Computed values

RhNbO4 (I41md)
functional: PBE
conventional cell volume: 274.6 Å³
number of atoms in the cell: 24
volume per atom: 11.44 Å³

HfV2O6 (P42/mnm)
functional: r2SCAN+U
unit cell volume: 192.8 Å³
number of formula units Z: 2
volume per atom: 10.71 Å³

empressite (AgTe)
functional: revTPSS
remark: it relaxed far from the starting structure
volume of the unit cell (32 atoms): 785.0 Å³

CsNaS (P4/nmm)
functional: r2SCAN+rVV10
cell volume: 177.1 Å³
number of atoms in the cell: 6

Pd6ZnIn5 (C2/m)
functional: MACE-MPA-0 (machine-learned potential)
unit-cell volume (Z = 2): 415.6 Å³

MgHfAu2Si2 (P-6m2)
functional: r2SCAN
unit cell volume (Z = 1): 104.1 Å³
volume per atom: 17.34 Å³

Pd5CuZnH3 (I4mm)
functional: r2SCAN+rVV10
cell volume (20 atoms): 210.4 Å³

ZnInPTe (R3m)
functional: r2SCAN
unit cell volume (hexagonal axes): 323.1 Å³
number of atoms in the cell: 12

GaAlO3 (R3c)
functional: LDA
volume of the unit cell (hexagonal axes, Z = 6): 263.6 Å³
volume per atom: 8.786 Å³

Zn2SbBr (P3m1)
functional: PBE
unit cell volume: 123.6 Å³
number of formula units Z: 1

MgCo2(AsO4)2 (C2/m)
functional: r2SCAN+U
unit cell volume (26 atoms): 279.5 Å³
volume per atom: 10.75 Å³

Ba2SeICl (P3m1)
functional: r2SCAN+rVV10
volume of the conventional unit cell: 195.4 Å³
number of formula units Z: 1

Na2BePbP2 (P3m1)
functional: LDA
unit cell volume: 124.1 Å³
number of formula units Z: 1

Ta5Al2C3 (R-3m)
functional: PBEsol
cell volume (hexagonal axes): 405.0 Å³
number of formula units Z: 3

NaAg2AlBr6 (Fm-3m)
functional: MS-B86bl
volume of the unit cell (Z = 4): 1221 Å³
volume per atom: 30.51 Å³

B2 MgLa (Pm-3m)
functional: r2SCAN
unit cell volume (2 atoms): 63.30 Å³

Mn2Ga7Pb3 (C2/c)
functional: PBE
unit cell volume: 984.0 Å³
number of atoms in the cell: 48

Ag4Al3 (P-1)
functional: r2SCAN
unit-cell volume (Z = 1): 114.5 Å³
volume per atom: 16.36 Å³

BaFeI4 (I4122)
functional: r2SCAN+U+rVV10
volume of the conventional unit cell: 1111 Å³
number of atoms in the cell: 24

Zr4P3O (Cmmm)
functional: r2SCAN
cell volume: 271.1 Å³
number of formula units Z: 2

Hf4Cu4Ge2Si2BiSb3 (Fmm2)
functional: PBEsol
unit cell volume (Z = 4): 1152 Å³

BeZn3S2Se2 (Pm)
functional: PET-MAD-S 1.6 (machine-learned potential)
unit-cell volume (Z = 1): 158.1 Å³

HgZnTe2 (P3m1)
functional: Stillinger-Weber (force field)
cell volume: 247.1 Å³
number of formula units Z: 2
volume per atom: 30.89 Å³

CuAl3 (C2/m)
functional: CHGNet 0.3.0 (machine-learned potential)
unit-cell volume: 121.2 Å³
number of formula units Z: 2